First-principles data

Compound & Space group & System & Functional & Remark & Result \\
\hline
Y6WO12 & R-3 & interstitial H & DD-RSH-CAM & - & trap level E$_t$ − E$_v$ (1+/0) 4.15 eV; donor ionization energy (1+/0) 1.64 eV; acceptor ionization energy (0/1-) 5.08 eV; trap depth E$_c$ − E$_t$ (0/1-) 0.72 eV \\
cubic indium(III) oxide & - & nearest-neighbor Va$_{In}$–Va$_{O}$ pair & HSE06 & the host may rearrange around v_In–v_O(+3); the host may rearrange around v_In–v_O(+2) & trap level E$_t$ − E$_v$ (3+/2+) 0.32 eV; trap depth E$_c$ − E$_t$ (3+/2+) 2.28 eV \\
monoclinic hafnia & P2$_1$/c & nearest-neighbor Sr$_{Hf}$–Y$_{Hf}$ pair & PBE0 & the host may rearrange around Sr_Hf–Y_Hf(0); the host may rearrange around Sr_Hf–Y_Hf(-1) & acceptor ionization energy (0/1-) 1.04 eV \\
Ge1 O6 Sr1 Te1 & P312 & N$_{O}$ & HSE06 & - & trap level E$_t$ − E$_v$ (3+/2+) 0.46 eV; trap depth E$_c$ − E$_t$ (3+/2+) 4.67 eV; acceptor ionization energy (0/1-) 3.10 eV; trap depth E$_c$ − E$_t$ (0/1-) 2.03 eV \\
bismuth disulfide & C2/m & F$_{S}$, Wyckoff 4i, at 0.16 0 0.84 in direct coordinates & DD-RSH-CAM & - & trap level E$_t$ − E$_v$ (1+/1-) 1.51 eV; trap depth E$_c$ − E$_t$ (1+/1-) 0.15 eV \\
Ag2 As1 Cu1 O4 & P1 & Si$_{As}$ & HSE06 & - & acceptor ionization energy (0/1-) 0.68 eV; trap depth E$_c$ − E$_t$ (0/1-) 0.41 eV \\
wurtzite beryllia & - & N$_{O}$ & r2SCAN with HSE06 band edges & - & trap level E$_t$ − E$_v$ (1+/0) 1.42 eV; donor ionization energy (1+/0) 8.15 eV; acceptor ionization energy (0/1-) 2.83 eV; trap depth E$_c$ − E$_t$ (0/1-) 6.74 eV \\
Ge3 O4 & P4$_2$/mbc & Va$_{O}$, 8g (0.33, 0.83, 0.25) & r2SCAN with HSE06 band edges & further charges may be stable & trap level E$_t$ − E$_v$ (1-/2-) 2.31 eV; trap depth E$_c$ − E$_t$ (1-/2-) 0.87 eV \\
F4 Sr1 Zn1 & I4$_1$/a & Li$_{Sr}$ & DD-RSH-CAM & - & trap level E$_t$ − E$_v$ (1+/0) 2.44 eV; donor ionization energy (1+/0) 9.41 eV; acceptor ionization energy (0/1-) 3.92 eV; trap depth E$_c$ − E$_t$ (0/1-) 7.93 eV \\
CaGeSiO5 & C2/c & Si vacancy & r2SCAN with HSE06 band edges & further charges may be stable & trap level E$_t$ − E$_v$ (3+/2+) 0.43 eV; trap depth E$_c$ − E$_t$ (3+/2+) 5.29 eV; trap level E$_t$ − E$_v$ (2+/1+) 1.72 eV; trap depth E$_c$ − E$_t$ (2+/1+) 4.00 eV; trap level E$_t$ − E$_v$ (1+/0) 2.33 eV; donor ionization energy (1+/0) 3.39 eV \\
Pt2 Se3 Tl1 & P$\bar{3}$m1 & Va$_{Pt}$, crystallographic site 3e, x/a = 0.5, y/b = 0, z/c = 0 & r2SCAN with HSE06 band edges & further charges may be stable & trap level E$_t$ − E$_v$ (2+/0) 0.03 eV; trap depth E$_c$ − E$_t$ (2+/0) 0.96 eV; trap level E$_t$ − E$_v$ (0/2-) 0.14 eV; trap depth E$_c$ − E$_t$ (0/2-) 0.84 eV \\
chalcopyrite CuBSe2 & I-42d & Be on B's site & r2SCAN with HSE06 band edges & - & acceptor ionization energy (0/1-) 0.07 eV; trap depth E$_c$ − E$_t$ (0/1-) 2.33 eV \\
kyanite-type Al$_2$GeO$_5$ & P$\bar{1}$ & Ge$_{Al}$, Wyckoff 2i, at 0.04 0.32 0.3 in direct coordinates & HSE06 & - & trap level E$_t$ − E$_v$ (1+/1-) 5.09 eV; trap depth E$_c$ − E$_t$ (1+/1-) 0.95 eV \\
clinopyroxene CaMgGe$_2$O$_6$ & - & Li$_{Ca}$ & r2SCAN with HSE06 band edges & - & acceptor ionization energy (0/1-) 1.48 eV; trap depth E$_c$ − E$_t$ (0/1-) 3.69 eV \\
Cd4 S3 Se1 & Pmn2$_1$ & Li$_{Cd}$, position 2a, x/a = 0, y/b = 0.16, z/c = 0 & DD-RSH-CAM & further charges may be stable & trap level E$_t$ − E$_v$ (1+/1-) 0.60 eV; trap depth E$_c$ − E$_t$ (1+/1-) 2.02 eV \\
a-Ga$_{40}$O$_{60}$ (at.%) & - & Ta$_{Ga}$, ⟨…⟩ over sites & r²SCAN & the same calculation in HSE06 failed its lab check; a learned potential made the glass; only 2 of 6 sites gave a value & trap level E$_t$ − E$_v$ (1+/0) 2.91 eV \\
As1 In1 Se3 & Cmc2$_1$ & Sn$_{In}$ & HSE06 & - & trap level E$_t$ − E$_v$ (1+/1-) 0.93 eV; trap depth E$_c$ − E$_t$ (1+/1-) 0.29 eV \\